First-principles data

We ran a model fitted to full electron-phonon transport (PBEsol, on bands fitted to HSE06's) on Zn<sub>2</sub>GeSe<sub>4</sub> (space group I-42m, No. 121) and found that its best power factor with electrons, as a mean over directions, by a model fitted to full matrix elements is 5.6 μW/(cm K²).

We ran a model fitted to full electron-phonon transport (PBEsol, on bands fitted to HSE06's) on TbBiO<sub>3</sub> (space group R3c, No. 161) and found that its best power factor with electrons, as a mean over directions, by a model fitted to full matrix elements is 5.3 μW/(cm K²).

We ran a model fitted to full electron-phonon transport (PBEsol, on bands fitted to HSE06's) on AgScO<sub>2</sub> (space group P6<sub>3</sub>/mmc, No. 194) (carriers: electrons) and found that its best power factor with electrons, as a mean over directions, by a model fitted to full matrix elements is 5.8 μW/(cm K²).

We ran a model fitted to full electron-phonon transport (PBEsol, on bands fitted to HSE06's) on rutile GeO<sub>2</sub> (space group P4<sub>2</sub>/mnm, No. 136) and found that its best power factor with electrons, as a mean over directions, by a model fitted to full matrix elements is 5.9 μW/(cm K²).

We ran a model fitted to full electron-phonon transport (PBEsol, on bands fitted to HSE06's, with spin-orbit coupling) on LiTaCoGa (space group F-43m, No. 216) (carriers: electrons) and found that its best power factor with electrons, as a mean over directions, by a model fitted to full matrix elements is 23 μW/(cm K²).